Simulation summary

When Au1 Bi1 In2 Sn1 [P3m1, trigonal] (+1.5% biaxial strain in the (0001) plane) is calculated with SCAN+rVV10, the computed energy gap is 0.0 eV.

When Ir3 Mn1 [P2/m, monoclinic] is calculated with PBEsol+DMFT, the computed energy gap is 0.0 eV.

We ran DFT (PBEsol) on O6 Sc2 Sn1 Sr1 [R3, rhombohedral] (on the lattice of Sc2CaSnO6) and found that its computed energy gap is 3.3 eV.

When As1 Fe1 Zr1 [Pnma, orthorhombic] is calculated with DFT (r2SCAN), the computed energy gap is 0.0 eV.

We ran TASK on Ge2 O8 Si1 Sn1 [Imm2, orthorhombic] and found that its computed energy gap is 3.7 eV.

When Ag1 Cd1 In1 Se3 [Cm, monoclinic] is calculated with hybrid DFT (HSE06), the computed energy gap is 0.7 eV.

When Ga1 In1 P1 Sb1 [R3m, rhombohedral] is calculated with DFT (r2SCAN), the computed energy gap is 0.0 eV.

When F6 Hf1 Sr1 [Fm$\bar{3}$m, cubic] (on the lattice of CaHfF6) is calculated with DFT (PBEsol), the computed energy gap is 7.6 eV.

When YTiSb [P4/nmm] is calculated with DFT (PBEsol), the computed energy gap is 0.0 eV.

When Ag1 O7 S2 Ta1 [Cmcm, orthorhombic] is calculated with HSE12, the computed energy gap is 4.1 eV.

We ran hybrid DFT (HSE06) on Sr2ScAlTe5 [Cmc21] and found that its computed energy gap is 1.7 eV.

We ran PBEsol+DMFT on Ag3 F7 Ru1 [Cm, monoclinic] and found that its computed energy gap is 0.0 eV.

When Mg1 N1 S1 Y1 [R$\bar{3}$m, rhombohedral] is calculated with optB86b-vdW, the computed energy gap is 1.8 eV.

When Ag3 S8 Zr3 [R$\bar{3}$m, rhombohedral] is calculated with DFT (r2SCAN), the computed energy gap is 0.0 eV.

When PaGeV2O8 [Cmm2] is calculated with hybrid DFT (HSE06), the computed energy gap is 2.0 eV.

When Ga2 Pt2 Sc1 Y1 [P$\bar{3}$m1, trigonal] is calculated with DFT (r2SCAN), the computed energy gap is 0.0 eV.

We ran hybrid DFT (HSE06) on Cs2 Fe1 Ni1 S4 [Fddd, orthorhombic] and found that its computed energy gap is 1.6 eV.

We ran hybrid DFT (HSE06) on Co1 Pt1 Se4 [P2/m, monoclinic] and found that its computed energy gap is 0.0 eV.

When Ba3MnNb2O9 [P-3m1] is calculated with hybrid DFT (HSE06), the computed energy gap is 2.9 eV.

We ran hybrid DFT (HSE06) on C1 Hf1 Sb1 Ti1 [P$\bar{6}$m2, hexagonal] and found that its computed energy gap is 0.0 eV.

When O3 Sn2 Zn1 [Pmmn, orthorhombic] is calculated with HISS, the computed energy gap is 1.8 eV.

When Ga1 Ni1 Y1 [P$\bar{6}$m2, hexagonal] is calculated with DFT-LDA, the computed energy gap is 0.0 eV.

When Ag1 Al1 Cu1 Ga1 O4 [I$\bar{4}$, tetragonal] is calculated with HSE12 (remark: doubtful), the computed energy gap is 1.8 eV.

We ran DFT (r2SCAN) on Pd5AuSn3 [P63/mcm] and found that its computed energy gap is 0.0 eV.